Calculated properties

## tetragonal BaSr2Zn [No. 99]
HSE06 hybrid DFT results
calculated Eg: 0.0 eV

## trigonal BaPdV2O8 [No. 147]
r2SCAN meta-GGA results
calculated Eg: 2.1 eV

## L12 TiRh3, shear strain of +1.8% between the [110] and [001] directions
r2SCAN meta-GGA results
calculated Eg: 0.0 eV
experimental value: unstrained TiRh3 (Pm-3m): band gap 0 eV (a metal, no gap)

## rhombohedral Ag4Co3IrTe8 [No. 166], (0001) biaxial strain, ε = -3%
TM results
calculated Eg: 0.0 eV

## MgMnV(PO4)2F2 [P1]
r2SCAN+U results
calculated Eg: 0.6 eV

## monoclinic VSbO5 [No. 15]
HSE06 hybrid DFT results
calculated Eg: 3.5 eV

## cubic Mn2RuAl [No. 216]
r2SCAN meta-GGA results
calculated Eg: 0.0 eV

## rhombohedral Rb2UTaS6 [No. 166]
r2SCAN+rVV10 results
calculated Eg: 0.4 eV

## TaCo5Al4 [P4/mmm], (110) surface, 7.9 Å film
BLYP results
calculated Eg: 0.0 eV

## cubic ScZnIn [No. 216]
HSE06 hybrid DFT results
calculated Eg: 0.0 eV

## rhombohedral La4CuAl3O12 [No. 148]
HSE06 hybrid DFT results
calculated Eg: 2.5 eV

## orthorhombic HgZn3O4 [No. 31]
HSE06 hybrid DFT results
calculated Eg: 1.2 eV

## rhombohedral Zn7S4Te3 [No. 160]
HISS results
calculated Eg: 1.5 eV

## tetragonal Tl2PbI2Cl2 [No. 139]
r2SCAN+rVV10 results
calculated Eg: 2.6 eV

## Sc2TeSe [R3m]
GGA-PBEsol results
calculated Eg: 0.0 eV

## chalcopyrite ZnSnN2 [I-42d], +2% uniaxial strain along [001]
HSE06 hybrid DFT results
calculated Eg: 1.1 eV

## tetragonal TiGeO4 [No. 113]
HSE06 hybrid DFT results
calculated Eg: 3.3 eV

## orthorhombic VCu2 [No. 63]
WC results
calculated Eg: 0.0 eV

## orthorhombic Al4NP2As [No. 25]
r2SCAN+D3(BJ)-ATM results
calculated Eg: 1.2 eV

## monoclinic ZrSn2Br8 [No. 12]
HSE06 hybrid DFT results
calculated Eg: 2.9 eV

## CuSn2O3 [P4mm], +1.5% uniaxial strain along [110]
rev-vdW-DF2 results
calculated Eg: 0.0 eV

## rhombohedral Ba2SbBr [No. 166]
DD-RSH-CAM results
calculated Eg: 1.9 eV

## orthorhombic CaNdAl3O7 [No. 35]
HSE06 hybrid DFT results
remark: 4f levels left out
calculated Eg: 6.0 eV

## tetragonal Be2SnGeAs4 [No. 82]
RS-DDH results
calculated Eg: 1.2 eV